r²SCAN gives Ta2FeRh (space group P4/mmm) a Rh local moment of 0.14 μB. r2SCAN+rVV10 predicts that Pm-3m VTc(100) on I4/mmm SnF4(001) (remark: this method failed a lab check: work of separation) has an interface separation energy of 3.20 J m⁻². r²SCAN predicts that NiRh4ZnGa2 (space group P4/mmm) has a Re(ε) at 633 nm of -1.8 and an Im(ε) at 633 nm of 25. HSE06 gives KSrI3 (space group Cmcm) (at 8 GPa) a theoretical band gap of 4.3 eV. r²SCAN predicts that Ta4W3Mo4 (space group C2/m) has a total DOS at the Fermi energy calculated with SOC of 0.43 per eV per atom. r²SCAN gives BeHg2Zn2Se5 (space group I-4m2) (+1.2% uniaxial strain along [100]) an E_strained − E_unstrained of 0.711 meV atom⁻¹ and a σ (uniaxial, tension positive) of 0.787 GPa. HSE06 gives BaMg (space group Fd-3m) a volume of 37 Å³ per atom. r²SCAN gives a Vac_Zr^0 center (site 1 of 2) in La4Zr3O12 (space group R-3) (38-atom cell, from the pure elements) a formation enthalpy of 17.2 eV.